First-principles data

formula & symmetry & functional & remark & Pockels coefficient (r23) [pm/V] & Pockels coefficient (r42) [pm/V] & Pockels coefficient (r53) [pm/V] & Pockels coefficient (r31) [pm/V] & Pockels coefficient (r12) [pm/V] & Pockels coefficient (r61) [pm/V] \\
\hline
triclinic GaPSe₂S₂ & P1 & r2SCAN and r2SCAN+rVV10 & signs depend on the cell's orientation & -1.80 & -1.62 & -1.49 & -1.25 & 0.93 & 0.77 \\